Simulation summary

## monoclinic PbCdSn3Te5 (space group Cm)
PET-OMat-S (machine-learned potential) results
volume of the unit cell (20 atoms): 652.9 Å³

## MoNb3C2N2 (space group P3m1)
PBEsol results
volume of the unit cell: 85.60 Å³
number of formula units Z: 1
volume per atom: 10.70 Å³

## Cu4TiSe4 (space group P-43m)
r²SCAN results
volume of the unit cell (9 atoms): 176.9 Å³
volume per atom: 19.66 Å³

## tetragonal Hf2Pt3In2 (space group I4/mmm)
r²SCAN results
volume of the unit cell: 273.1 Å³
number of atoms in the cell: 14

## BaMg3Se4 (space group P63/mmc)
PBEsol results
volume of the unit cell (Z = 2): 372.7 Å³
volume per atom: 23.29 Å³

## tetragonal AgAlSnSe4 (space group I-4)
r²SCAN results
volume of the unit cell (14 atoms): 384.3 Å³

## orthorhombic YRhAuCd (space group Pmmm)
r2SCAN+SOC results
volume of the unit cell (4 atoms): 76.96 Å³
volume per atom: 19.24 Å³

## rhombohedral CdZnAl4O8 (space group R3m)
r²SCAN results
volume of the unit cell (hexagonal axes): 422.9 Å³
number of formula units Z: 3
volume per atom: 10.07 Å³

## Rb2CrF6 (space group Fm-3m)
MACE-MPA-0 (machine-learned potential) results
volume of the unit cell: 740.8 Å³
number of formula units Z: 4
volume per atom: 20.58 Å³

## tetragonal IrPdGe (space group P4/nmm)
r²SCAN results
volume of the unit cell (6 atoms): 94.77 Å³

## orthorhombic Pt5In2Ga (space group Pbam)
HSE06 results
volume of the unit cell (Z = 2): 259.0 Å³

## monoclinic MgAl6SiC4O4 (space group Pm)
r²SCAN results
volume of the unit cell (16 atoms): 177.6 Å³

## orthorhombic BeSiP2 (space group Pna21)
r²SCAN results
volume of the unit cell (Z = 4): 267.3 Å³
volume per atom: 16.71 Å³

## monoclinic LiH5C3O4 (space group P21/c)
r2SCAN+rVV10 results
volume of the unit cell (52 atoms): 472.2 Å³
volume per atom: 9.080 Å³

## defect chalcopyrite CdAl2Se4 (space group I-4)
SOGGA results
volume of the unit cell: 348.8 Å³
number of atoms in the cell: 14
volume per atom: 24.92 Å³

## rhombohedral ZnCdSn2O6 (space group R3)
PBEsol+D3 results
volume of the unit cell (hexagonal axes): 360.2 Å³
number of formula units Z: 3

## orthorhombic ordered Sc0.75Al0.25N (space group Cmmm)
r²SCAN results
volume of the unit cell (16 atoms): 171.5 Å³

## tetragonal ScPt3Ge (space group P4mm)
optB88-vdW results
volume of the unit cell (5 atoms): 93.27 Å³

## cubic Mg3NF3 (space group Pm-3m)
PBE results
volume of the unit cell (7 atoms): 77.42 Å³
volume per atom: 11.06 Å³

## triclinic AgCoF5 (space group P-1)
r2SCAN+U results
volume of the unit cell: 95.27 Å³
number of formula units Z: 1

## tetragonal Ti2NbZn (space group I4/mmm)
r²SCAN results
volume of the unit cell (8 atoms): 130.9 Å³
volume per atom: 16.36 Å³

## tetragonal Al2VO4 (space group P4122)
HSE06 results
volume of the unit cell: 266.0 Å³
number of atoms in the cell: 28

## Li2IrIn (space group F-43m)
rev-vdW-DF2 results
volume of the unit cell (16 atoms): 250.7 Å³
volume per atom: 15.67 Å³

## Ca2IrGe2 (space group P4/mbm)
r²SCAN results
volume of the unit cell (Z = 2): 202.8 Å³